First-principles data

Crystal, Method, Remark, Result
interface between Cu(111) and LiGaO2(010), r2SCAN+rVV10 with HSE06 band edges, -, electron barrier height 1.73 eV
Fd-3m YIr2(100) on I-42m Cu2ZnGeSe4(001), r2SCAN+rVV10 with HSE06 band edges, this method failed a lab check: a barrier's change between two metals on one substrate, electron barrier height 0.11 eV; hole barrier height 0.68 eV
ML MoSSe (S side down) supported on Zn(0001), r2SCAN+rVV10 with HSE06 band edges, "this method failed a lab check: a barrier's change between two contacts, against spectra", electron barrier height 0.226 eV; hole barrier height 1.721 eV
interface between Au(001) and Li2SiO3(100), r2SCAN+rVV10 with HSE06 band edges, -, electron barrier height 4.34 eV
"CaSi/Si(001) metal-semiconductor junction, with Hf segregated at the interface", r2SCAN with HSE06 band edges, this method failed its lab check, electron barrier height 0.56 eV; hole barrier height 0.55 eV
interface between Ir(111) and Nb2O5(100), r2SCAN+rVV10 with HSE06 band edges, -, electron barrier height 0.762 eV
ZrCu5/ZnO(10-10) metal-semiconductor junction, r2SCAN with HSE06 band edges, this method failed its lab check, electron barrier height -0.21 eV; hole barrier height 2.71 eV
TaCr2/AlSb(001) metal-semiconductor junction, r2SCAN with HSE06 band edges, this method failed its lab check, electron barrier height 1.11 eV; hole barrier height 0.46 eV
PtCoO2(0001)/MgIn2S4(100) stack, r2SCAN+rVV10 with HSE06 band edges, this method failed a lab check: a barrier's change between two metals on one substrate, electron barrier height 1.12 eV; hole barrier height 1.61 eV
Hf5Ga3/Ga2AsP(001) metal-semiconductor junction, r2SCAN with HSE06 band edges, this method failed its lab check, electron barrier height 0.99 eV; hole barrier height 0.81 eV
a-Ti0.7Mg0.3O1.7 on 4H-SiC, r2SCAN with hybrid band edges, a learned potential made the glass; this method failed a lab check: barrier for electrons, conduction-edge offset (Ti0.7Mg0.3O1.7 relative to 4H-SiC) -0.212 eV
RuO2(100)/BaBiO3(111) stack, r2SCAN+rVV10 with HSE06 band edges, this method failed a lab check: a barrier's change between two metals on one substrate, electron barrier height 0.21 eV; hole barrier height 0.38 eV
Mo(110) on ZrO2(110) (polar orthorhombic hafnia structure), r2SCAN+rVV10 with HSE06 band edges, -, electron barrier height 1.58 eV
Pb(111)/AlGaN2(010) [wurtzite (10-10)] stack, r2SCAN+rVV10 with HSE06 band edges, this method failed a lab check: a barrier's change between two metals on one substrate, electron barrier height 1.98 eV; hole barrier height 2.41 eV
ThTe(110)/As2Se3(010) stack, r2SCAN+rVV10 with HSE06 band edges, this method failed a lab check: a barrier's change between two metals on one substrate, electron barrier height 1.05 eV; hole barrier height 0.911 eV
Nb3Ga2 on GaSb(110), r2SCAN with HSE06 band edges, this method failed its lab check, electron barrier height 0.26 eV; hole barrier height 0.28 eV
Rh2Si/InAs(001) metal-semiconductor junction, r2SCAN with HSE06 band edges, this method failed a lab check: a barrier's change between two contacts on one III–V crystal; this method failed a lab check: a barrier's change between two nitrides or other such compounds on Si or Ge, electron barrier height -0.265 eV; hole barrier height 0.514 eV
MgAg(110)/MoSe2(0001) stack, r2SCAN+rVV10 with HSE06 band edges, this method failed a lab check: a barrier's change between two metals on one substrate, electron barrier height 0.44 eV; hole barrier height 0.96 eV
hexagonal C(0001)/SrN2O6(111) stack, r2SCAN+rVV10 with HSE06 band edges, this method failed a lab check: a barrier's change between two metals on one substrate, electron barrier height 0.70 eV; hole barrier height 5.09 eV
PdAs2(110)/RbLuO2(0001) stack, r2SCAN+rVV10 with HSE06 band edges, this method failed a lab check: a barrier's change between two metals on one substrate, electron barrier height 4.42 eV; hole barrier height 0.752 eV
Tl(0001) on C(111) (diamond structure), r2SCAN+rVV10 with HSE06 band edges, -, electron barrier height 3.76 eV
Ir3Si4(100)/Ta2O5(100) stack, r2SCAN+rVV10 with HSE06 band edges, this method failed a lab check: a barrier's change between two metals on one substrate, electron barrier height 0.467 eV; hole barrier height 4.22 eV
Fm-3m TiC(100) on F-43m GaP(110), r2SCAN+rVV10 with HSE06 band edges, this method failed a lab check: a barrier's change between two metals on one substrate, electron barrier height 0.555 eV; hole barrier height 1.66 eV
MoC(10-10)/cubic ZnS(110) stack, r2SCAN+rVV10 with HSE06 band edges, this method failed a lab check: a barrier's change between two metals on one substrate, electron barrier height 0.920 eV; hole barrier height 2.48 eV